{"compound": "body-centered cubic vanadium", "method": "r²SCAN", "unit cell volume [Å³]": 26.51, "number of atoms in the cell": 2}
{"compound": "LiSbSe2", "space_group": "Pmmn", "method": "MACE-MPA-0 (machine-learned potential)", "unit cell volume (8 atoms) [Å³]": 190.4}
{"compound": "ZrSn₂GeSi₂N₈", "space_group": "Pm", "method": "MACE-MPA-0+D3(BJ) (machine-learned potential)", "unit cell volume [Å³]": 190.6, "number of formula units Z": 1}
{"compound": "Ag₂InAlTe₂Se₂", "space_group": "P1", "method": "LDA", "unit cell volume (8 atoms) [Å³]": 222.7}
{"compound": "GaAl₃As₃P", "space_group": "R3m", "method": "r²SCAN", "volume of the unit cell (hexagonal axes) [Å³]": 533.6, "number of formula units Z": 3, "volume per atom [Å³]": 22.24}
{"compound": "Cs2KYF6", "space_group": "Fm-3m", "method": "HSE06", "unit cell volume (Z = 4) [Å³]": 863.2}
{"compound": "CsBaTa3Ru8In2Sn5", "space_group": "Pmm2", "method": "r²SCAN", "cell volume V [Å³]": 467.2, "number of atoms in the cell": 20}
{"compound": "HfAg", "space_group": "Pmma", "method": "PBEsol", "unit cell volume (4 atoms) [Å³]": 74.89}